Q: What does HSE06 give for the (0 0 1) surface plane of BaMgSi in #62 (Ba-terminated, with Si beneath, from the bulk band edges) (remark: The ionisation energy lies outside the usual range, so it may be wrong)?
A: The surface electron affinity is 0.92 eV.

Q: What does HISS give for ordered Ga<sub>0.6</sub>Al<sub>0.4</sub>P in #44?
A: The computed smallest direct gap is 2.717 eV.

Task: estimate the r2SCAN+rVV10 result for Cu<sub>2</sub>O<sub>7</sub>P<sub>2</sub> in #15.
Answer: magnetic moment 0.00 μB per atom

Task: estimate the PET-OMat-S (machine-learned potential) result for Mn<sub>2</sub>Zr<sub>7</sub> in #12 (remark: without LO-TO splitting).
Answer: highest zone-center phonon 210 cm⁻¹

Q: What does r2SCAN give for a NiAs contact to AlN(000-1)?
A: The interface energy is 2.00 J/m².

Task: estimate the r2SCAN result for Co<sub>3</sub>Ni<sub>12</sub>V in #123.
Answer: nearest neighbours (Co–Ni) 2.46 Å, nearest neighbours (Ni–Ni) 2.47 Å and nearest neighbours (V–Ni) 2.47 Å

Task: estimate the PBEsol result for LaAg5F8 in I-4m2.
Answer: volume 15.0 Å³ per atom

Task: estimate the r2SCAN+rVV10 result for trigonal RbTlCeCl₆ in P-31c.
Answer: mean Bader basin volume (Rb) 29.3 Å³, mean Bader basin volume (Tl) 33.0 Å³, mean Bader basin volume (Ce) 17.6 Å³ and mean Bader basin volume (Cl) 35.1 Å³

Q: What does r2SCAN with HSE06 band edges give for an O-on-P antisite defect in BO<sub>3</sub>PSr<sub>3</sub> in #194?
A: The zero phonon line (hole capture at charge 0) is 1.70 eV, the relaxation energy (hole capture at charge 0) is 0.74 eV, the mean phonon energy (hole capture at charge 0) is 36 meV, the lower bound on the Huang Rhys factor (hole capture at charge 0) is 20.7, the classical barrier to nonradiative capture (hole capture at charge 0) is 0.31 eV and the emission peak if radiative (hole capture at charge 0) is 0.96 eV.

Task: estimate the r2SCAN result for Ni<sub>3</sub>Pt in #47.
Answer: elastic constant (C11) 343 GPa, elastic constant (C12) 173 GPa, elastic constant (C13) 165 GPa, elastic constant (C22) 283 GPa, elastic constant (C23) 187 GPa and elastic constant (C33) 337 GPa

Task: estimate the r2SCAN+rVV10 result for Si<sub>18.9</sub>P<sub>5.3</sub>Ti<sub>5</sub>La<sub>4</sub>O<sub>66.9</sub> glass (remark: a learned potential made the glass).
Answer: density 3.029 g/cm³, Young's modulus 73.563 GPa, mean coordination of the cations 4.460, mean bond length 1.812 Å and formation energy -3.004 eV/atom

Q: What does r2SCAN give for the (11-20) surface plane of CoInZr in #189?
A: The surface energy is 1.80 J/m².

Task: estimate the r2SCAN result for Sc3Hf2TaN6 in C2/m.
Answer: interband ε2 (3 eV) 1.7 and interband ε2 (5 eV) 4.7

Task: estimate the HSE06 result for S<sub>3</sub>SbSc in #11.
Answer: computed band gap 1.80 eV

Q: What does r2SCAN with HSE06 band edges give for Ga vacancy in In12Ga4Ir2O15 in Pnn2 (site 4c at 0.22 0.75 0.49) (remark: further charges may be stable; By its imaginary polar vibration the perfect crystal would distort at 0 K, and these numbers are for the undistorted form)?
A: The unpaired electrons (charge -1) is 0.00, the unpaired electrons (charge -2) is 1 and the unpaired electrons (charge -3) is 0.00.

Q: What does r2SCAN+rVV10 with HSE06 band edges give for a Cd monovacancy in ordered Mg<sub>0.25</sub>Cd<sub>0.75</sub>Te in #38 (2a (0, 0, 0.5)) (remark: further charges may be stable)?
A: The emission width at 300 K (electron capture at charge -1) is 0.31 eV.

Q: What does r2SCAN shifted to the HSE06 gap give for CuZnF5 in C2/c?
A: The refractive index at long wavelengths is 1.83, the electronic permittivity is 3.36, the refractive index at 589 nm is 1.95, the birefringence at long wavelengths is 0.140, the birefringence at 589 nm is 0.195 and the Abbe number is 8.2.

Task: estimate the r2SCAN with HSE06 band edges result for substitutional As on the S site in ternary skutterudite Ge<sub>3</sub>Ir<sub>2</sub>S<sub>3</sub> in #148 (18f site at (0.05, 0.6, 0.1), most favorable growth conditions for the defect).
Answer: formation energy with Fermi level in mid gap -0.28 eV

Q: What does r2SCAN give for Zr2MnSb3 in P-4m2?
A: The shear modulus is 42 GPa and the Young's modulus is 109 GPa.

Q: What does r2SCAN give for WMn2B4 in Immm?
A: The computed band gap with spin-orbit coupling is 0.00 eV.

Task: estimate the PBE0 result for substitutional Ti on the Hf site neighboring a Hf monovacancy in monoclinic HfO<sub>2</sub> in #14 (remark: the host may rearrange around Ti_Hf–v_Hf(-2); Ti_Hf–v_Hf(-4) may not be converged; Ti_Hf–v_Hf can rearrange into a lower defect).
Answer: transition level above valence band (-2/-4) 2.44 eV

Task: estimate the HSE06 result for ordered Ge<sub>0.25</sub>Si<sub>0.75</sub> in #59 (biaxially strained by +3% in the (001) plane, cell otherwise fixed).
Answer: computed band gap 0.90 eV

Q: What does r2SCAN+rVV10 with HSE06 band edges give for CsCl-type PrHg(110) on spinel Ag<sub>2</sub>MoO<sub>4</sub>(110) (remark: this method failed a lab check: a barrier's change between two metals on one substrate; 4f levels left out)?
A: The electron barrier is 1.10 eV and the hole barrier is 2.39 eV.

Task: estimate the r2SCAN+rVV10 result for a hcp Os(0001)/trigonal Ge<sub>2</sub>As<sub>2</sub>Te<sub>5</sub>(0001) stack.
Answer: shortest distance across 2.63 Å and interface dipole 1.18 eV